DFT results

- β-Ga2O3 (C2/m), C on O's site next to In on Ga's site: DFT (r2SCAN) metastable transition level ε(+/0) measured from the VBM 1.39 eV
- monoclinic ZrO2 (P21/c), Nb on Zr's site next to Sr on Zr's site: DFT (r2SCAN) metastable transition level ε(0/−) measured from the VBM 0.22 eV
- ordered Hf0.5Zr0.5O2 (Pc, No. 7), complex formed by hafnium-site gallium and hafnium-site magnesium (GaHf–MgHf), an ordered alloy: DFT (r2SCAN) metastable transition level ε(2−/3−) measured from the VBM 0.48 eV
- β-silicon nitride (P63/m, No. 176), complex formed by silicon-site germanium and silicon-site titanium (GeSi–TiSi): DFT (r2SCAN) metastable transition level ε(−/2−) measured from the VBM 4.54 eV
- hexagonal lanthanum oxide, complex formed by an oxygen vacancy and interstitial hydrogen (V_O–H_i): DFT (r2SCAN) metastable transition level ε(3+/2+) measured from the VBM 2.67 eV, metastable transition level ε(−/2−) measured from the VBM 3.98 eV
- wurtzite BeO (P63mc), F on O's site next to interstitial H: hybrid DFT (HSE06) metastable transition level ε(2+/+) measured from the VBM 5.38 eV, metastable transition level ε(2+/+) measured down from the CBM 4.20 eV, metastable transition level ε(+/0) measured from the VBM 3.32 eV, metastable transition level ε(+/0) measured down from the CBM 6.26 eV, metastable transition level ε(0/−) measured from the VBM 9.05 eV, metastable transition level ε(0/−) measured down from the CBM 0.53 eV
- 4H-SiC (P63mc), C on Si's site next to interstitial F: hybrid DFT (HSE06) (remark: the host may rearrange around C_Si–F_i(0); C_Si–F_i can rearrange into a lower defect) metastable transition level ε(0/−) measured from the VBM 1.42 eV, metastable transition level ε(0/−) measured down from the CBM 1.72 eV
- monoclinic hafnium oxide (P21/c, No. 14), complex formed by hafnium-site strontium and hafnium-site tungsten (SrHf–WHf): DFT (r2SCAN) metastable transition level ε(+/0) measured from the VBM 0.10 eV
- HfSiO4 (hafnium silicate) (I41/amd, No. 141), oxygen-site nitrogen (NO): PBE0 metastable transition level ε(4+/3+) measured from the VBM 1.65 eV, metastable transition level ε(3+/2+) measured from the VBM 1.00 eV